r2SCAN meta-GGA run on Sr2PdZn3Ge4 (P-4m2) finished: d_NN(Zn–Ge) = 2.51 Å, d_NN(Pd–Ge) = 2.56 Å, d_NN(Sr–Zn) = 3.34 Å
r²SCAN+rVV10 run on hexagonal Bi3Ca5 (No. 193) finished: saturation magnetization = 0.042 T, spin polarization at E_F = -19 %